Q: What does r2SCAN+U give for BaCo3V2O8(OH)2 in R-3m, no. 166?
A: The shortest O–H distance is 0.99 Å, the shortest V–O distance is 1.66 Å, the shortest Co–O distance is 1.96 Å and the shortest Ba–O distance is 2.83 Å.

Q: What does r2SCAN+U give for Li3NpO4 in I4/mmm, no. 139?
A: The shortest Np–O distance is 1.97 Å and the shortest Li–O distance is 2.07 Å.

Q: What does r2SCAN+U give for Ca2MnNbO6 in P21/c, no. 14?
A: The shortest Mn–O distance is 1.89 Å, the shortest Nb–O distance is 1.97 Å and the shortest Ca–O distance is 2.34 Å.

Task: estimate the r2SCAN result for CrFePd14 in P4/mmm, no. 123.
Answer: shortest Fe–Pd distance 2.71 Å, distance between nearest palladium atoms 2.71 Å and shortest Cr–Pd distance 2.72 Å

Task: estimate the r2SCAN+rVV10 result for Tl5AcSe4 in C2/m, no. 12.
Answer: shortest Tl–Se distance 2.96 Å and shortest Ac–Se distance 3.07 Å

Q: What does r2SCAN give for Sc2Ti4Ge3N3 in C2/c?
A: The shortest Ti–N distance is 2.09 Å, the shortest Sc–N distance is 2.21 Å and the shortest Ti–Ge distance is 2.72 Å.

Task: estimate the r2SCAN+rVV10 result for KLi2AsBr6 in R-3, no. 148.
Answer: shortest As–Br distance 2.65 Å, shortest Li–Br distance 2.67 Å and shortest K–Br distance 3.25 Å

Q: What does r2SCAN give for BaRuZn3 in Pm-3m?
A: The shortest Ru–Zn distance is 2.43 Å and the shortest Ba–Zn distance is 3.44 Å.

Q: What does r2SCAN give for MgCu8In3 in R3m, no. 160?
A: The distance between nearest copper atoms is 2.47 Å, the shortest Cu–In distance is 2.86 Å and the shortest Mg–Cu distance is 2.89 Å.

Task: estimate the r2SCAN+U+rVV10 result for Ba2MnCl6 in P21/c, no. 14.
Answer: shortest Mn–Cl distance 2.49 Å and shortest Ba–Cl distance 3.09 Å

Task: estimate the r2SCAN+U result for K2Pu2Cl7 in Cmmm.
Answer: shortest Pu–Cl distance 2.86 Å and shortest K–Cl distance 3.04 Å

Task: estimate the r2SCAN result for Li2CaAl2Ge2 in R-3m, no. 166.
Answer: shortest Al–Ge distance 2.59 Å, distance between nearest lithium atoms 2.62 Å and shortest Ca–Ge distance 3.10 Å

Q: What does r2SCAN+rVV10 give for Tl2OsBr4F2 in C2/m, no. 12?
A: The shortest Os–F distance is 1.91 Å, the shortest Os–Br distance is 2.50 Å and the shortest Tl–F distance is 3.03 Å.

Task: estimate the r2SCAN result for Ag2Ir2O7 in Fd-3m, no. 227.
Answer: shortest Ir–O distance 1.93 Å and shortest Ag–O distance 2.18 Å

Q: What does r2SCAN+rVV10 give for C15H13F2NO4 in P-1?
A: The shortest C–H distance is 1.08 Å, the shortest C–O distance is 1.21 Å, the shortest C–N distance is 1.30 Å, the distance between nearest carbon atoms is 1.36 Å and the shortest C–F distance is 1.37 Å.

Q: What does r2SCAN give for HoNi5Si3 in Pnma, no. 62?
A: The shortest Ni–Si distance is 2.24 Å and the shortest Ho–Si distance is 2.89 Å.

Q: What does r2SCAN+rVV10 give for RbSrTaS4 in P21/m, no. 11?
A: The shortest Ta–S distance is 2.26 Å, the shortest Sr–S distance is 3.03 Å and the shortest Rb–S distance is 3.35 Å.

Q: What does r2SCAN+rVV10 give for ordered Ba3SbI1.5Br0.5 in C2/m, no. 12?
A: The shortest Ba–Sb distance is 3.31 Å, the shortest Ba–Br distance is 3.39 Å and the shortest Ba–I distance is 3.56 Å.

Q: What does r2SCAN give for LaNi4Sn in Cmmm, no. 65?
A: The distance between nearest nickel atoms is 2.50 Å, the shortest Ni–Sn distance is 2.57 Å and the shortest La–Ni distance is 2.77 Å.

Q: What does r2SCAN+U give for TlTi2F7 in Cmmm, no. 65?
A: The shortest Ti–F distance is 1.99 Å and the shortest Tl–F distance is 2.85 Å.

Task: estimate the r2SCAN result for Y2MgIr2 in Immm, no. 71.
Answer: distance between nearest iridium atoms 2.63 Å, shortest Mg–Ir distance 2.69 Å and shortest Y–Ir distance 2.95 Å

Task: estimate the r2SCAN result for PrBS3 in Pna21, no. 33.
Answer: shortest B–S distance 1.80 Å and shortest Pr–S distance 2.90 Å

Q: What does r2SCAN+U+rVV10 give for RbFe2AuBr8 in P-1?
A: The shortest Fe–Br distance is 2.32 Å, the shortest Au–Br distance is 2.44 Å and the shortest Rb–Br distance is 3.64 Å.

Task: estimate the r2SCAN+U+rVV10 result for VI2Br in C2/m, no. 12.
Answer: shortest V–Br distance 2.58 Å and shortest V–I distance 2.71 Å